Simulation summary

Crystal & Symmetry & Case & Method & Result \\
\hline
ZrTiTe4 & P2/m & neutral Ti vacancy defect (Vac_Ti), supercell size: 48 atoms & rVV10 & density of states within about 0.4 eV of the Fermi level 0.469 states/eV per atom \\
CaAgPb2 & P4/nmm & - & DFT-HSE06 & density of states within about 0.4 eV of the Fermi level 0.395 states/eV per atom \\
WTiMo2S8 & Pmm2 & - & r²SCAN+D3(BJ) & density of states within about 0.4 eV of the Fermi level 0.273 states/eV per atom \\
VCo2Ga & Fm-3m & - & DFT-PBEsol & density of states within about 0.4 eV of the Fermi level 0.713 states/eV per atom; spin polarisation near the Fermi level 43.63 %; largest spin moment on one atom 0.915 μB \\
Nb3GaC2 & P63/mmc & - & r²SCAN+rVV10 & density of states within about 0.4 eV of the Fermi level 0.291 states/eV per atom \\
TaNbC2 & P31m & - & DFT (LDA) & density of states within about 0.4 eV of the Fermi level 0.522 states/eV per atom \\
CoS & F-43m & - & v2-sregTM & density of states within about 0.4 eV of the Fermi level 1.063 states/eV per atom \\
CaIn2Ge2 & P-3m1 & Na incorporated on the Ca sublattice (Na_Ca), 1 out of 6 & WC & density of states within about 0.4 eV of the Fermi level 0.165 states/eV per atom \\
BaAg2CuF8 & I-4 & - & MS1 & density of states within about 0.4 eV of the Fermi level 0.218 states/eV per atom; spin polarisation near the Fermi level 14.81 %; largest spin moment on one atom 0.747 μB \\
Mo15Co & Pm-3m & neutral Mo vacancy defect (Vac_Mo) (site 2 of 4), supercell size: 32 atoms & DFT-PBEsol & density of states within about 0.4 eV of the Fermi level 0.857 states/eV per atom; spin polarisation near the Fermi level -1.38 %; largest spin moment on one atom 1.237 μB \\
RuGa2Al6 & P31m & neutral antisite Al on the Ga sublattice (Al_Ga), supercell size: 27 atoms & DFT-r2SCAN & density of states within about 0.4 eV of the Fermi level 0.264 states/eV per atom \\
Y2ScZn6Al6 & Fmmm & uniaxial strain ε = +2.4% along [001] & DFT-PBEsol & density of states within about 0.4 eV of the Fermi level 0.295 states/eV per atom; energy relative to the unstrained cell 4.027 meV/atom; uniaxial stress, positive in tension 2.627 GPa \\
dihafnium silicide & I4/mcm & - & r²SCAN+D3(BJ)+SOC & density of states within about 0.4 eV of the Fermi level 0.400 states/eV per atom \\
Y2NbIr3 & P63/mmc & Sc incorporated on the Nb sublattice (Sc_Nb), 1 out of 6 & DFT-r2SCAN & density of states within about 0.4 eV of the Fermi level 0.603 states/eV per atom \\
Pt2Ni3CuAl6 & Amm2 & Fe incorporated on the Pt sublattice (Fe_Pt) (next to 8 Al, 1 Cu, 1 Ni and 4 Pt), 1 out of 4 & DFT-PBEsol & density of states within about 0.4 eV of the Fermi level 0.355 states/eV per atom; spin polarisation near the Fermi level 5.42 %; net spin moment of the cell 0.797 μB; largest spin moment on one atom 0.878 μB \\
Ti2Sn3S6Se4 & C2/m & - & rVV10 & density of states within about 0.4 eV of the Fermi level 0.267 states/eV per atom; shear modulus (Hill average) 17.09 GPa; Young's modulus (Hill average) 43.94 GPa; Poisson's ratio (Hill average) 0.285 \\